DFT results

Calculations on TiCo2CuAlGa (#25) (Pmm2 ordered phase, 50% dissimilar pairs) with LDA yield a computed band gap of 0.00 eV.
Calculations on K2SiP2 (Ibam) (at 300 K) with r²SCAN+rVV10 yield a cubic forces at classical thermal displacements percent of harmonic of 20, a four phonon percent of heat carrying phonons scattering of 10 and a tunnelling percent of conductivity of 6.
With PBEsol, we obtain for K2ThCu2S4 (C2/m) (remark: doubtful) a hole mass (harmonic mean over directions) of 0.856 m_e.
Calculations on MgZn2F6 (#162) with mTASK yield a mean electron mass of 0.56 electron masses.
With r²SCAN, we obtain for Ti2AgH2 (#139) a density of 6.190 g/cm³, a mean distance to the nearest neighbour of 2.089 Å, a lattice constant a of 2.899 Å, a lattice constant c of 13.13 Å and a mean distance from the Ag site to its 8 nearest neighbours of 2.908 Å.
With r²SCAN, we obtain for Ba3(O2)4 (#139) a bulk modulus of 48 GPa.
Calculations on the (0001) hexagonal Cr5Si3 surface with r²SCAN yield a work function of 3.76 eV.
Calculations on CsPuVCl6 (P312) with r²SCAN+U+rVV10 yield an energy of formation of -2.10 eV per atom.